- hexagonal SrPdP [P6_3/mmc]: r2SCAN spin polarization of the current (negative for minority spin) 0.00 %, smallest principal plasma frequency 0.86 eV, max. eigenvalue of the ω_p tensor 5.85 eV, resistivity–mean free path product 16.9 10⁻¹⁶ Ω m², product of bulk resistivity and mean free path along the most favourable axis 11.6 10⁻¹⁶ Ω m², worst-axis ρλ product 161.6 10⁻¹⁶ Ω m²
- Hf2O [P-31m]: r2SCAN spin polarization of the current (negative for minority spin) 0.00 %, smallest principal plasma frequency 2.03 eV, max. eigenvalue of the ω_p tensor 3.54 eV, resistivity–mean free path product 31.0 10⁻¹⁶ Ω m², product of bulk resistivity and mean free path along the most favourable axis 18.2 10⁻¹⁶ Ω m², worst-axis ρλ product 47.8 10⁻¹⁶ Ω m²